{"formula": "simple cubic antimony", "xc": "DFT (PBEsol)", "unit cell volume (1 atom) [Å³]": 28.75}